{"formula": "La2CuMnO5", "sg": "P-6m2", "xc": "r2SCAN+U", "cell volume (Z = 1) [Å³]": 144.1, "volume per atom [Å³]": 16.01}
{"formula": "Sr3MnN4", "sg": "P1", "xc": "r²SCAN", "cell volume (32 atoms) [Å³]": 528.0}
{"formula": "W4Ir", "sg": "I4/m", "xc": "r²SCAN", "cell volume (10 atoms) [Å³]": 156.6}
{"formula": "YBO2Se", "sg": "Cmc2_1", "xc": "HSE06", "unit cell volume (20 atoms) [Å³]": 388.6, "volume per atom [Å³]": 19.43}
{"formula": "Ba2AgO4", "sg": "I4/mmm", "xc": "MACE-MPA-0 (machine-learned potential)", "cell volume V [Å³]": 237.6, "number of atoms in the cell": 14}
{"formula": "In2GaBNP3", "sg": "P1", "xc": "HSE06", "unit cell volume (8 atoms) [Å³]": 139.5}
{"formula": "CsKBe2Br6", "sg": "Cm", "xc": "LDA", "remark": "doubtful: it relaxed to a cell whose proportions differ from the given one's by over 8%", "unit-cell volume (20 atoms) [Å³]": 554.8, "volume per atom [Å³]": 27.74}
{"formula": "cubic CaSiO3 perovskite", "sg": "Pm-3m", "xc": "LDA", "volume of the conventional unit cell [Å³]": 44.29, "number of formula units Z": 1}
{"formula": "GaAl2Sb3", "sg": "C222_1", "xc": "PET-OMAD-S (machine-learned potential)", "cell volume [Å³]": 694.3, "number of atoms in the cell": 24}
{"formula": "TaMoN2", "sg": "P4/mmm", "xc": "MACE-MPA-0 (machine-learned potential)", "volume of the unit cell [Å³]": 42.85, "number of atoms in the cell": 4}
{"formula": "La3Ir2O10", "sg": "C2/m", "xc": "r²SCAN", "conventional cell volume [Å³]": 395.4, "number of formula units Z": 2}
{"formula": "BaSi4O9", "sg": "P-6c2", "xc": "HSE06", "unit cell volume [Å³]": 344.1, "number of atoms in the cell": 28}
{"formula": "Ti3Nb2WO14", "sg": "P21/m", "xc": "r2SCAN+rVV10", "cell volume (Z = 2) [Å³]": 492.4}
{"formula": "Rb2CuRhBr6", "sg": "P-3m1", "xc": "r2SCAN+rVV10", "unit cell volume (Z = 1) [Å³]": 281.5, "volume per atom [Å³]": 28.15}
{"formula": "Hf2Si", "sg": "I4/mcm", "xc": "PET-OMAD-S (machine-learned potential)", "unit cell volume (Z = 4) [Å³]": 218.7}
{"formula": "KPa2O5F", "sg": "P4/mmm", "xc": "r²SCAN", "unit cell volume (9 atoms) [Å³]": 164.3, "volume per atom [Å³]": 18.26}
{"formula": "BaLaTiN3", "sg": "P2_1/c", "xc": "r²SCAN", "cell volume V (24 atoms) [Å³]": 426.7}
{"formula": "InGeTe3", "sg": "P-31m", "xc": "rev-vdW-DF2", "unit-cell volume [Å³]": 319.1, "number of atoms in the cell": 10}
{"formula": "YRu2As2", "sg": "I4/mmm", "xc": "r²SCAN", "unit cell volume [Å³]": 174.6, "number of atoms in the cell": 10}
{"formula": "La2YLuO6", "sg": "Cm", "xc": "PBE", "unit cell volume (20 atoms) [Å³]": 299.7, "volume per atom [Å³]": 14.98}
{"formula": "trimolybdenum phosphide", "sg": "I-42m", "xc": "r2SCAN+rVV10", "unit cell volume (32 atoms) [Å³]": 459.5}
{"formula": "RbCrTe2O8", "sg": "P321", "xc": "PBE+U", "unit cell volume [Å³]": 233.2, "number of atoms in the cell": 12, "volume per atom [Å³]": 19.43}
{"formula": "KSc2AgO4", "sg": "C2/m", "xc": "PBEsol", "cell volume V [Å³]": 210.2, "number of atoms in the cell": 16}
{"formula": "Pr5Co19B6", "sg": "P6/mmm", "xc": "PBE", "unit cell volume [Å³]": 378.3, "number of formula units Z": 1}